{"compound": "iron tantalum telluride Fe2TaTe3", "space_group": "P21/m", "method": "r²SCAN+rVV10", "modulus of the Ta atomic spin moment with SO coupling [μ_B]": 0.39, "net spin moment with SOC [μB per formula unit]": 4.75}
{"compound": "SrPd2InSn intermetallic", "space_group": "P4/nmm", "method": "r²SCAN", "Sr 4d PDOS at EF (states/eV/Sr atom)": 0.56, "Pd 4d PDOS at EF (states/eV/Pd atom)": 0.26, "In 5s PDOS at EF (states/eV/In atom)": 0.052, "In 5p PDOS at EF (states/eV/In atom)": 0.73, "Sn 5s PDOS at EF (states/eV/Sn atom)": 0.062, "Sn 5p PDOS at EF (states/eV/Sn atom)": 0.64}